DFT results

Within r2SCAN and HSE06, BaRuSbO6 in P312 (remark: signs depend on the cell's orientation) is found to have a piezoelectric stress coefficient e14 of 0.00 C/m² and a piezoelectric stress coefficient e22 of -0.37 C/m².
Within r2SCAN, SrGeS2 in Pm (remark: signs depend on the cell's orientation) is found to have a piezoelectric stress coefficient e31 of -0.15 C/m², a piezoelectric stress coefficient e32 of -0.05 C/m², a piezoelectric stress coefficient e33 of -0.23 C/m² and a piezoelectric stress coefficient e35 of -0.26 C/m².
Within r2SCAN+rVV10 and r2SCAN, MgZnSe2 in Pmc21 (remark: signs depend on the cell's orientation) is found to have a piezoelectric stress coefficient e15 of -0.14 C/m², a piezoelectric stress coefficient e24 of -0.13 C/m², a piezoelectric stress coefficient e31 of -0.14 C/m², a piezoelectric stress coefficient e32 of -0.16 C/m² and a piezoelectric stress coefficient e33 of 0.26 C/m².
Ba5OSe4 in I4 was studied in r2SCAN+rVV10 and r2SCAN (remark: signs depend on the cell's orientation), where its piezoelectric stress coefficient e14 equals -0.06 C/m², its piezoelectric stress coefficient e15 equals 0.14 C/m², its piezoelectric stress coefficient e31 equals -0.05 C/m² and its piezoelectric stress coefficient e33 equals 0.39 C/m².
Within r2SCAN, TaSb3O8 in Pc (remark: signs depend on the cell's orientation) is found to have a piezoelectric stress coefficient e31 of 1.95 C/m², a piezoelectric stress coefficient e32 of 0.82 C/m², a piezoelectric stress coefficient e33 of 0.33 C/m² and a piezoelectric stress coefficient e35 of 0.03 C/m².
InSbSe in Cm was studied in r2SCAN+rVV10 and r2SCAN (remark: signs depend on the cell's orientation), where its piezoelectric stress coefficient e11 equals -0.24 C/m², its piezoelectric stress coefficient e12 equals -0.11 C/m², its piezoelectric stress coefficient e13 equals -0.17 C/m², its piezoelectric stress coefficient e15 equals -0.05 C/m², its piezoelectric stress coefficient e24 equals -0.03 C/m² and its piezoelectric stress coefficient e26 equals -0.08 C/m².
Within r2SCAN, AgBi4F13 in I-4 (remark: signs depend on the cell's orientation) is found to have a piezoelectric stress coefficient e14 of 0.55 C/m², a piezoelectric stress coefficient e15 of 0.54 C/m², a piezoelectric stress coefficient e31 of 0.22 C/m² and a piezoelectric stress coefficient e36 of 0.51 C/m².
MgZn2BeO4 in I-42m was studied in r2SCAN (remark: signs depend on the cell's orientation), where its piezoelectric stress coefficient e14 equals -0.65 C/m² and its piezoelectric stress coefficient e36 equals -0.88 C/m².
Within r2SCAN+rVV10 and r2SCAN, InSnF3 in Cm (remark: signs depend on the cell's orientation) is found to have a piezoelectric stress coefficient e31 of -0.16 C/m², a piezoelectric stress coefficient e32 of 0.06 C/m², a piezoelectric stress coefficient e33 of 0.31 C/m² and a piezoelectric stress coefficient e35 of -0.56 C/m².
AlPSe4 in P-42c was studied in r2SCAN+rVV10 and r2SCAN (remark: signs depend on the cell's orientation), where its piezoelectric stress coefficient e14 equals -0.03 C/m² and its piezoelectric stress coefficient e36 equals -0.09 C/m².
gaudefroyite (Ca4Mn3O3(BO3)3(CO3)) was studied in r2SCAN+U and HSE06 (remark: signs depend on the cell's orientation), where its piezoelectric stress coefficient e14 equals -0.03 C/m², its piezoelectric stress coefficient e15 equals -0.07 C/m², its piezoelectric stress coefficient e31 equals -0.25 C/m² and its piezoelectric stress coefficient e33 equals -0.32 C/m².
monoclinic La2Ti2O7 was studied in r2SCAN (remark: signs depend on the cell's orientation), where its piezoelectric stress coefficient e14 equals -0.19 C/m², its piezoelectric stress coefficient e16 equals -1.00 C/m², its piezoelectric stress coefficient e21 equals -1.49 C/m², its piezoelectric stress coefficient e22 equals -4.24 C/m², its piezoelectric stress coefficient e23 equals 0.00 C/m² and its piezoelectric stress coefficient e25 equals -0.06 C/m².
GeSbF5 in P1 was studied in r2SCAN+rVV10 and r2SCAN (remark: signs depend on the cell's orientation), where its piezoelectric stress coefficient e21 equals -0.43 C/m², its piezoelectric stress coefficient e22 equals -0.33 C/m², its piezoelectric stress coefficient e23 equals -0.12 C/m², its piezoelectric stress coefficient e24 equals -0.57 C/m², its piezoelectric stress coefficient e25 equals 0.00 C/m² and its piezoelectric stress coefficient e26 equals 0.31 C/m².
Within r2SCAN, BaCa2Y6O12 in P-6 (remark: signs depend on the cell's orientation) is found to have a piezoelectric stress coefficient e11 of -0.05 C/m² and a piezoelectric stress coefficient e22 of 0.22 C/m².
Ca4TbO(BO3)3 in Cm was studied in r2SCAN (remark: signs depend on the cell's orientation), where its piezoelectric stress coefficient e11 equals 0.27 C/m², its piezoelectric stress coefficient e12 equals 0.48 C/m², its piezoelectric stress coefficient e13 equals -0.19 C/m², its piezoelectric stress coefficient e15 equals 0.25 C/m², its piezoelectric stress coefficient e24 equals 0.28 C/m² and its piezoelectric stress coefficient e26 equals 0.65 C/m².